First-principles data

With HSE06, we obtain for La2TiZnAs2O2 (P-4m2) a volume of the conventional unit cell (8 atoms) of 153.4 Å³.

Calculations on Mg2CdZnS4 (Amm2) with r2SCAN yield a volume of the conventional unit cell (16 atoms) of 360.5 Å³.

Calculations on α-Rb2Te (#62) with r²SCAN+rVV10 yield a volume of the conventional unit cell of 539.4 Å³ and a number of atoms in the cell of 12.

With r2SCAN, we obtain for LaNi4Zn2 (#139) a volume of the conventional unit cell (14 atoms) of 198.0 Å³ and a volume per atom of 14.14 Å³.

With PBE, we obtain for ScGaY2N4 (#111) a volume of the conventional unit cell (8 atoms) of 126.4 Å³ and a volume per atom of 15.80 Å³.

With r²SCAN+rVV10, we obtain for IrAsCl2 (P3m1) a volume of the conventional unit cell (Z = 1) of 87.16 Å³ and a volume per atom of 21.79 Å³.

With PBEsol, we obtain for AgPS3 (#71) (remark: doubtful: it relaxed to a cell whose proportions differ from the given one's by over 8%) a volume of the conventional unit cell (20 atoms) of 466.5 Å³.

Calculations on Ta2MoWC2 (#156) with r2SCAN yield a volume of the conventional unit cell (6 atoms) of 78.76 Å³.

With optB88-vdW, we obtain for TiMnRhSi (#216) a volume of the conventional unit cell (Z = 4) of 204.8 Å³.

With PET-MAD-S 1.6 (machine-learned potential), we obtain for AuGe2 (#225) a volume of the conventional unit cell of 245.7 Å³ and a number of atoms in the cell of 12.

Calculations on NaYSe2 (#166) with SevenNet-0 (machine-learned potential) yield a volume of the conventional unit cell (hexagonal axes, Z = 3) of 313.7 Å³ and a volume per atom of 26.14 Å³.

With PET-MAD-S 1.6 (machine-learned potential), we obtain for Ag3Cu2 (#164) a volume of the conventional unit cell (Z = 1) of 82.25 Å³.

With PBEsol+U, we obtain for Li3UO4 (I4/mmm) a volume of the conventional unit cell of 167.2 Å³ and a number of atoms in the cell of 16.

Calculations on Na2Ho3F11 (#1) with PBEsol yield a volume of the conventional unit cell of 216.0 Å³ and a number of formula units Z of 1.

Calculations on MgNi2As2 (Fmmm) with r2SCAN yield a volume of the conventional unit cell of 307.4 Å³ and a number of formula units Z of 4.

With PBEsol, we obtain for Be (P63/mmc) a volume of the conventional unit cell of 15.67 Å³ and a number of atoms in the cell of 2.